Calculated properties

We ran r2SCAN meta-GGA on La10Sn3P3 (P-62m) and found that its absorptive part of the interband relative permittivity at 3 eV is 12 and its absorptive part of the interband relative permittivity at 5 eV is 7.9.
We ran r2SCAN meta-GGA on RhCu3Al6 (P3m1) and found that its absorptive part of the interband relative permittivity at 0.5 eV is 16, its absorptive part of the interband relative permittivity at 0.75 eV is 21, its absorptive part of the interband relative permittivity at 1 eV is 31, its absorptive part of the interband relative permittivity at 1.25 eV is 21, its absorptive part of the interband relative permittivity at 1.5 eV is 15 and its absorptive part of the interband relative permittivity at 2 eV is 22.
We ran r2SCAN meta-GGA on U2Co2Al (P4/mbm) and found that its absorptive part of the interband relative permittivity at 3 eV is 19 and its absorptive part of the interband relative permittivity at 5 eV is 11.
When TiFeCoGe (F-43m) is calculated with r2SCAN meta-GGA, the absorptive part of the interband relative permittivity at 3 eV is 27 and the absorptive part of the interband relative permittivity at 5 eV is 11.
We ran r2SCAN meta-GGA on ordered MgHf0.5Zr0.5 (P4mm) and found that its absorptive part of the interband relative permittivity at 3 eV is 16 and its absorptive part of the interband relative permittivity at 5 eV is 5.7.
We ran r2SCAN meta-GGA on CaIn6Sn (P4/mmm) and found that its absorptive part of the interband relative permittivity at 3 eV is 7.3 and its absorptive part of the interband relative permittivity at 5 eV is 2.2.
We ran r2SCAN meta-GGA on SrPt3Ge (P4/nmm) and found that its absorptive part of the interband relative permittivity at 0.5 eV is 40, its absorptive part of the interband relative permittivity at 0.75 eV is 41, its absorptive part of the interband relative permittivity at 1 eV is 37, its absorptive part of the interband relative permittivity at 1.25 eV is 30, its absorptive part of the interband relative permittivity at 1.5 eV is 32 and its absorptive part of the interband relative permittivity at 2 eV is 26.
We ran r2SCAN meta-GGA on Mg8In2Ga (Immm) and found that its absorptive part of the interband relative permittivity at 3 eV is 8.5 and its absorptive part of the interband relative permittivity at 5 eV is 1.2.
We ran r2SCAN meta-GGA on LiBa2Cu3Sb4 (P-4m2) and found that its absorptive part of the interband relative permittivity at 3 eV is 14 and its absorptive part of the interband relative permittivity at 5 eV is 7.0.
When RhPdCuSn (F-43m) is calculated with r2SCAN meta-GGA, the absorptive part of the interband relative permittivity at 3 eV is 8.3 and the absorptive part of the interband relative permittivity at 5 eV is 7.8.
When Mn3Ni4Ga (I4/mmm) is calculated with r2SCAN meta-GGA, the absorptive part of the interband relative permittivity at 3 eV is 11 and the absorptive part of the interband relative permittivity at 5 eV is 7.2.
When PdCuAu2 (Fm-3m) is calculated with r2SCAN meta-GGA, the absorptive part of the interband relative permittivity at 0.5 eV is 31, the absorptive part of the interband relative permittivity at 0.75 eV is 11, the absorptive part of the interband relative permittivity at 1 eV is 13, the absorptive part of the interband relative permittivity at 1.25 eV is 13, the absorptive part of the interband relative permittivity at 1.5 eV is 14 and the absorptive part of the interband relative permittivity at 2 eV is 13.
We ran r2SCAN meta-GGA on Nb6NiGa2 (P-62m) and found that its absorptive part of the interband relative permittivity at 0.5 eV is 57, its absorptive part of the interband relative permittivity at 0.75 eV is 54, its absorptive part of the interband relative permittivity at 1 eV is 46, its absorptive part of the interband relative permittivity at 1.25 eV is 43, its absorptive part of the interband relative permittivity at 1.5 eV is 36 and its absorptive part of the interband relative permittivity at 2 eV is 29.
We ran r2SCAN meta-GGA on Y3CuGa3 (C2/m) and found that its absorptive part of the interband relative permittivity at 3 eV is 8.9 and its absorptive part of the interband relative permittivity at 5 eV is 9.4.
We ran r2SCAN meta-GGA on Ti2Al (P6_3/mmc) and found that its absorptive part of the interband relative permittivity at 3 eV is 17 and its absorptive part of the interband relative permittivity at 5 eV is 4.9.
We ran r2SCAN meta-GGA on BaYZn2Ge2 (P-3m1) and found that its absorptive part of the interband relative permittivity at 0.5 eV is 5.9, its absorptive part of the interband relative permittivity at 0.75 eV is 3.1, its absorptive part of the interband relative permittivity at 1 eV is 4.5, its absorptive part of the interband relative permittivity at 1.25 eV is 12, its absorptive part of the interband relative permittivity at 1.5 eV is 26 and its absorptive part of the interband relative permittivity at 2 eV is 17.